We ran r2SCAN+rVV10 with HSE06 band edges on Li on Be's site in Cd4BeSe5 (I-4) (in the growth that favours it most) and found that its formation energy in the +1 charge state with the Fermi level at the valence band maximum is 1.36 eV, its formation energy in the 0 charge state with the Fermi level at the valence band maximum is 1.26 eV and its formation energy in the -1 charge state with the Fermi level at the valence band maximum is 1.35 eV.

We ran r²SCAN on Ba3MgAg (Cmcm) and found that its energy above the ground-state hull is 62 meV/atom, its crystal binding energy relative to isolated atoms is 2.21 eV per atom and its calculated density is 4.15 g/cc.

We ran r²SCAN on Pd5Cu2In (I4/mmm) and found that its real part ε_1 of the complex permittivity for 633 nm light is -9.5 and its imaginary permittivity ε″ at 633 nm is 18.

We ran HSE06 + spin-orbit coupling on p-type carriers in LiNbO3-type LiTaO3 and found that its max. power factor/τ (T = 300 K) is 22 ×10¹⁰ W/(m K² s), its max. power factor/τ (T = 600 K) is 38 ×10¹⁰ W/(m K² s) and its max. power factor/τ (T = 900 K) is 43 ×10¹⁰ W/(m K² s).